Simulation summary

formula & symmetry & functional & cell volume V [Å³] & number of formula units Z \\
\hline
TlGaO2Cl2 & C2/c & r2SCAN+D4 & 448.7 & 4 \\